{"formula": "Co2SrSi", "sg": "No. 166", "xc": "r²SCAN", "plasma frequency [eV]": 4.04, "rms Fermi velocity [×10⁵ m/s]": 7.06, "resistivity times mean free path [×10⁻¹⁶ Ω m²]": 24.5, "lowest plasma frequency [eV]": 0.13, "highest plasma frequency [eV]": 4.95, "resistivity times mean free path along best axis [×10⁻¹⁶ Ω m²]": 16.3}